compound; symmetry; theory; result; expt.
RhAl3; P-6m2; DFT (PBEsol); "density 5.043 g cm⁻³; mean nearest-neighbour distance 2.606 angstrom; lattice parameter a 2.883 angstrom; length of lattice vector c 8.409 angstrom; mean bond length between the Rh site and its 12 nearest neighbours 2.705 angstrom"; -
hexagonal RbZnSb; No. 194; r2SCAN meta-GGA; "density 4.48 g cm⁻³; E_coh per atom 2.10 eV/atom"; -
LaBC5; Amm2; r2SCAN meta-GGA; "density 4.52 g cm⁻³; formation energy ΔEcp relative to the most competing phases 34 meV atom⁻¹; E_coh per atom 7.12 eV/atom; D(EF) 0.11 per eV per atom"; -
orthorhombic Zr2IBr2Cl3; No. 38; r2SCAN meta-GGA; "density 3.50 g cm⁻³; formation energy ΔEcp relative to the most competing phases 7 meV atom⁻¹; E_coh per atom 4.13 eV/atom"; -
monoclinic RbOH; No. 11; r2SCAN meta-GGA; "density 3.38 g cm⁻³; formation energy ΔEcp relative to the most competing phases 16 meV atom⁻¹; E_coh per atom 3.37 eV/atom"; density = 3.2 g/cm³ (298 K)
rhombohedral Li2CdPb; No. 160; r2SCAN meta-GGA; "density 6.80 g cm⁻³; formation energy ΔEcp relative to the most competing phases 41 meV atom⁻¹; E_coh per atom 2.02 eV/atom; D(EF) 0.29 per eV per atom"; -
hexagonal NbBe2; No. 194; r2SCAN meta-GGA; "density 5.31 g cm⁻³; formation energy ΔEcp relative to the most competing phases 16 meV atom⁻¹; E_coh per atom 4.89 eV/atom; D(EF) 0.45 per eV per atom"; NbBe2 (Fd-3m): density = 5.279 g/cm³ (X-ray density)
rhombohedral AgPdF3; No. 167; r2SCAN meta-GGA; "density 6.49 g cm⁻³; formation energy ΔEcp relative to the most competing phases 4 meV atom⁻¹; E_coh per atom 3.24 eV/atom"; -
monoclinic Fe2TiO5; No. 9; r2SCAN+U; "density 4.73 g cm⁻³; formation energy ΔEcp relative to the most competing phases 23 meV atom⁻¹"; Fe2TiO5 (pseudobrookite, Cmcm): density = 4.39 g/cm³
tetragonal KInGeTe4; No. 82; r2SCAN+rVV10; "density 4.75 g cm⁻³; E_coh per atom 3.00 eV/atom"; -
triclinic PbPt2O4; No. 2; r2SCAN meta-GGA; "density 11.75 g cm⁻³; formation energy ΔEcp relative to the most competing phases -60 meV atom⁻¹; E_coh per atom 4.51 eV/atom; D(EF) 0.35 per eV per atom"; -
cubic Sr2FeSiO6; No. 225; r2SCAN+U; "density 5.34 g cm⁻³; formation energy ΔEcp relative to the most competing phases 134 meV atom⁻¹; D(EF) 0.27 per eV per atom"; -
TlI3; C2/m; r2SCAN+rVV10; "density 5.82 g cm⁻³; E_coh per atom 2.02 eV/atom"; -
Sr2Co2O5; Cc; r2SCAN meta-GGA; "density 5.13 g cm⁻³; E_coh per atom 5.09 eV/atom"; -
cubic LiScAl2; No. 225; r2SCAN meta-GGA; "density 2.48 g cm⁻³; formation energy ΔEcp relative to the most competing phases 143 meV atom⁻¹; E_coh per atom 3.45 eV/atom; D(EF) 0.29 per eV per atom"; -
orthorhombic BaCaZn2; No. 26; r2SCAN meta-GGA; "density 3.98 g cm⁻³; formation energy ΔEcp relative to the most competing phases 51 meV atom⁻¹; E_coh per atom 1.95 eV/atom; D(EF) 0.73 per eV per atom"; -
monoclinic Li3Mn2ReO6; No. 12; r2SCAN+U; "density 5.81 g cm⁻³; D(EF) 0.208 per eV per atom"; -
trigonal LiAgZnF6; No. 163; r2SCAN meta-GGA; "density 4.79 g cm⁻³; E_coh per atom 3.33 eV/atom"; -
orthorhombic BaSbO2I; No. 63; r2SCAN+rVV10; "density 5.75 g cm⁻³; formation energy ΔEcp relative to the most competing phases -63 meV atom⁻¹; E_coh per atom 4.54 eV/atom"; -
tetragonal PdP2O6; No. 98; DFT (PBE); "density 1.70 g cm⁻³; formation energy ΔEcp relative to the most competing phases 58 meV atom⁻¹; E_coh per atom 4.91 eV/atom"; -
hexagonal Tl2Cd2Te3; No. 194; r2SCAN meta-GGA; "density 6.50 g cm⁻³; formation energy ΔEcp relative to the most competing phases 69 meV atom⁻¹; E_coh per atom 2.28 eV/atom; D(EF) 0.05 per eV per atom"; -
tetragonal RbNaMnI4; No. 82; r2SCAN+U; "density 3.61 g cm⁻³; formation energy ΔEcp relative to the most competing phases 25 meV atom⁻¹"; -
orthorhombic PbCuO2; No. 74; r2SCAN+rVV10; "density 9.02 g cm⁻³; formation energy ΔEcp relative to the most competing phases 18 meV atom⁻¹; E_coh per atom 4.25 eV/atom"; -
hexagonal KMo3Te3; No. 176; r2SCAN+rVV10; "density 6.38 g cm⁻³; formation energy ΔEcp relative to the most competing phases -78 meV atom⁻¹; E_coh per atom 4.35 eV/atom"; -
tetragonal AuAlI4Br2; No. 140; r2SCAN+rVV10; "density 5.71 g cm⁻³; formation energy ΔEcp relative to the most competing phases 314 meV atom⁻¹; E_coh per atom 2.29 eV/atom; D(EF) 0.56 per eV per atom"; -
tetragonal GdCr2GeAs; No. 107; r2SCAN meta-GGA; "density 7.50 g cm⁻³; formation energy ΔEcp relative to the most competing phases 113 meV atom⁻¹; E_coh per atom 4.13 eV/atom; D(EF) 0.42 per eV per atom"; -
orthorhombic Hg24Pb17Se11; No. 38; r2SCAN meta-GGA; "density 10.35 g cm⁻³; formation energy ΔEcp relative to the most competing phases 21 meV atom⁻¹; E_coh per atom 1.93 eV/atom; D(EF) 0.21 per eV per atom"; -
TbNbO4; Cmcm; r2SCAN meta-GGA; "density 5.33 g cm⁻³; formation energy ΔEcp relative to the most competing phases 193 meV atom⁻¹"; -
rhombohedral Pt3RhTe6; No. 160; r2SCAN+rVV10; "density 10.14 g cm⁻³; formation energy ΔEcp relative to the most competing phases 12 meV atom⁻¹; E_coh per atom 4.34 eV/atom; D(EF) 0.41 per eV per atom"; -
Zr4Nb5MoAl2; Amm2; r2SCAN meta-GGA; "density 7.03 g cm⁻³; formation energy ΔEcp relative to the most competing phases 52 meV atom⁻¹; E_coh per atom 5.82 eV/atom; D(EF) 1.25 per eV per atom"; -
fresnoite (Ba2TiSi2O8); -; r2SCAN meta-GGA; "density 4.41 g cm⁻³; formation energy ΔEcp relative to the most competing phases -19 meV atom⁻¹; E_coh per atom 6.43 eV/atom"; density = 4.45 g/cm³ (fresnoite, single crystal)
LiCu2O2; Pnma; r2SCAN meta-GGA; "density 5.51 g cm⁻³; formation energy ΔEcp relative to the most competing phases -19 meV atom⁻¹; E_coh per atom 4.11 eV/atom"; -